BiSe2 (C2/m) by HSE06 => theoretical band gap 1.41 eV
Ag3Pt2 (R-3m) by r2SCAN+rVV10 => D(E) averaged from about 0.2 eV below to about 0.2 eV above EF 0.356 states/eV per atom
YBa2O4 (I4/mmm) by r²SCAN => spectral extent of optical hyperbolicity 0.92 eV, average interband ε₂ between 800 and 2500 nm 7.2
rutile SnO2 (P42/mnm), Ga on Sn's site next to N on O's site by HSE06 (remark: Ga_Sn–N_O(+4) may not be converged; shallow levels aren't counted) => most positive stable charge state 4 e